First-principles data

| crystal | symmetry | functional | result |
|---|---|---|---|
| cubic iron trihydride | Pm-3m, cubic | DFT-PBEsol | unit-cell volume (Z = 1) 17.37 Å³ |
| RhAg | P3m1 | DFT-PBEsol | unit-cell volume (4 atoms) 60.01 Å³; volume per atom 15.00 Å³ |